First-principles data

## CuGeS3 [P21/m], at 600 K
r²SCAN+rVV10 results
percentage ratio of third-order to harmonic forces under classical thermal sampling: 27
four-phonon share of heat-carrying phonon scattering in per cent: 19
tunnelling contribution as a percentage of thermal conductivity: 6

## CsErZnSe3 [Cmcm, orthorhombic], calculated at 600 K
r²SCAN+rVV10 results
percentage ratio of third-order to harmonic forces under classical thermal sampling: 29
four-phonon share of heat-carrying phonon scattering in per cent: 22
tunnelling contribution as a percentage of thermal conductivity: 13

## kyanite (Al2SiO5) [P-1], at 600 K
r2SCAN results
percentage ratio of third-order to harmonic forces under classical thermal sampling: 16
four-phonon share of heat-carrying phonon scattering in per cent: 4
tunnelling contribution as a percentage of thermal conductivity: 14

## sulvanite-type Cu3TaSe4, calculated at 600 K
r2SCAN results
percentage ratio of third-order to harmonic forces under classical thermal sampling: 26
four-phonon share of heat-carrying phonon scattering in per cent: 17
tunnelling contribution as a percentage of thermal conductivity: 4